At the r2SCAN+rVV10 level, Bi2AuSr4Sb2 (space group C2/m) shows a width of hyperbolic range of 0.32 eV and a mean interband ε2 from 800 to 2500 nm of 3.6.

At the r2SCAN level, LiLa2CuO2Te2 (space group P-4m2) shows a calculated least direct gap of 2.05 eV and a calculated band gap with spin-orbit coupling of 1.87 eV.

According to HSE06, O_C–C_i in cubic diamond (carbon) has a net spin moment (charge 0) of 0 μB.

At the r2SCAN with HSE06 band edges level, Co_Ba in Ba4B2ON4 (space group Cmce) (at (0, 0.19, 0.31), Wyckoff 8f, defect E_form minimized over allowed chemical potentials) shows a formation energy with Fermi level at valence band top (charge +3) of 1.69 eV, a formation energy with Fermi level at valence band top (charge 0) of 3.01 eV, a formation energy with Fermi level at valence band top (charge -1) of 5.30 eV and a formation energy with Fermi level at valence band top (charge -2) of 8.42 eV.

At the r2SCAN level, GaBa3N3 (space group P6_3/m) (absolute temperature 600 K) shows a lattice thermal conductivity of 1.3 W/(m K), an isotopically pure lattice thermal conductivity of 1.3 W/(m K), a lattice thermal conductivity in 100 nm grains of 1.0 W/(m K), a lattice thermal diffusivity of 0.72 mm²/s, an isochoric heat capacity of 1.75 MJ/(m³ K) and a heat capacity weighted anharmonic linewidth percent of frequency of 7.5.

According to CCSD(T) embedded in RPA+, Hf_i diffusion in zinc-blende indium(III) phosphide (charge state +4) has a migration barrier (in all three dimensions) of 2.55 eV.

According to r2SCAN with HSE06 band edges, ScSb on GaN(000-1) (remark: this method failed its lab check) has an electron barrier of 0.57 eV and a hole barrier of 2.58 eV.

At the r2SCAN level, Ga7Te10 (space group R32) shows a refractive indices for light polarised (across c) of 2.964 and a refractive indices for light polarised (along c) of 3.082.

At the r2SCAN+rVV10 with HSE06 band edges level, a vertical ScOBr/antimonene heterostructure of monolayers (remark: this method failed a lab check: barrier for holes) shows a hole barrier from the lower sheet into the upper of 3.25 eV.

At the HSE06 level, Al_B–V_B in h-boron nitride (remark: Al_B–v_B(0) has rearranged away from the named sites; v_B can rearrange into a lower defect) shows a binding energy (positive if they attract) (Al_B(0) + v_B(0) → Al_B–v_B(0)) of 2.75 eV.

According to r2SCAN+rVV10, ordered K1.5Na0.5ZrTe3 (space group C2/m) has an electrons per atom (filled shells, K 3p) of 6.0, a band centre from the valence band top (filled shells, K 3p) of -14.04 eV, an electrons per atom (filled shells, Zr 4d) of 2.7, an electrons per atom (filled shells, Te 5s) of 1.8, a band centre from the valence band top (filled shells, Te 5s) of -10.35 eV and an electrons per atom (filled shells, Te 5p) of 4.8.

At the r2SCAN level, AuPdBa2 (space group Fm-3m) shows a reflectance (450 nm) of 53 %, a reflectance (550 nm) of 48 %, a reflectance (633 nm) of 47 % and a reflectance (650 nm) of 46 %.